DFT results

Within BEEF-vdW, HfZrZn in P63/mmc is found to have a unit-cell volume (6 atoms) of 119.7 Å³.